Computed values

r2SCAN gives tetragonal InSbO4 (indium antimonate) (I41/amd) a unit cell volume of 324.9 Å³, a number of formula units Z of 4 and a volume per atom of 13.54 Å³.
PET-OMAD-S (machine-learned potential) gives rhombohedral CuAl7 (R-3m) a unit cell volume (hexagonal axes, Z = 3) of 371.2 Å³.
r2SCAN predicts that SrRh2Ga3 (Cmcm) has a unit cell volume of 448.1 Å³ and a number of formula units Z of 4.
PBEsol predicts that BGaAlP3 (P3m1) has a unit cell volume of 103.8 Å³, a number of atoms in the cell of 6 and a volume per atom of 17.29 Å³.
PBE predicts that stishovite (silica) has a unit cell volume of 48.05 Å³, a number of formula units Z of 2 and a volume per atom of 8.008 Å³.
r2SCAN predicts that monoclinic Pd6Pt2Al (C2/m) has a unit cell volume of 266.8 Å³ and a number of atoms in the cell of 18.
HSE06 gives beta-Li2TiO3 (C2/c) a unit cell volume (48 atoms) of 420.5 Å³.
r2SCAN predicts that Nb2VC2 (C2/m) has a unit cell volume of 244.3 Å³, a number of formula units Z of 4 and a volume per atom of 12.21 Å³.
mBEEF predicts that hexagonal IrRh (P-6m2) has a unit cell volume (2 atoms) of 27.07 Å³.
PBE predicts that hexagonal Cr3Co3SiAs2 (P-62m) has a unit cell volume of 113.6 Å³ and a number of atoms in the cell of 9.
PET-MAD-S 1.6 (machine-learned potential) gives tetragonal TaNbO5 (I4mm) a unit cell volume of 262.6 Å³, a number of formula units Z of 2 and a volume per atom of 18.75 Å³.
HSE06 predicts that cubic LiYbRhSb (F-43m) has a unit cell volume (Z = 4) of 283.0 Å³ and a volume per atom of 17.69 Å³.
r2SCAN+SOC predicts that Ti3MoN2 (C2/m) has a unit cell volume of 296.3 Å³ and a number of formula units Z of 4.
r2SCAN predicts that PdGa2Ir3O12 (Cmmm) has a unit cell volume of 377.3 Å³ and a number of atoms in the cell of 36.
PBEsol gives BaLaFeRuO6 (I-4) (remark: doubtful: a missing or small moment may come from starting with too little spin, or none) a unit cell volume of 243.2 Å³ and a number of atoms in the cell of 20.
PBEsol predicts that YFe2B2 (I4/mmm) has a unit cell volume of 118.4 Å³, a number of atoms in the cell of 10 and a volume per atom of 11.84 Å³.
TPSS gives tetragonal RuRh2Al3 (P4/mmm) a unit cell volume of 80.05 Å³, a number of formula units Z of 1 and a volume per atom of 13.34 Å³.
PET-MAD-S 1.6+D3(BJ) (machine-learned potential) gives hexagonal Hg3AsSe4I (P63mc) a unit cell volume (Z = 2) of 521.7 Å³.
r2SCAN gives orthorhombic YPtAl4 (Cmcm) a unit cell volume of 439.9 Å³, a number of formula units Z of 4 and a volume per atom of 18.33 Å³.
MACE-MPA-0 (machine-learned potential) gives LaPd2Al3 (P6/mmm) a unit cell volume of 114.2 Å³, a number of atoms in the cell of 6 and a volume per atom of 19.03 Å³.
PBEsol gives tetragonal CsLi2AsS4 (I-42m) a unit cell volume (Z = 2) of 390.6 Å³ and a volume per atom of 24.41 Å³.
r2SCAN gives tetragonal BaGe2 (barium digermanide) (P42/mmc) a unit cell volume of 340.4 Å³, a number of atoms in the cell of 12 and a volume per atom of 28.37 Å³.
MS2 gives hexagonal Mg4TeSe3 (P63mc) a unit cell volume of 446.2 Å³ and a number of formula units Z of 2.
r2SCAN gives rhombohedral Zr2In2N (R-3m) a unit cell volume (hexagonal axes, 15 atoms) of 289.7 Å³.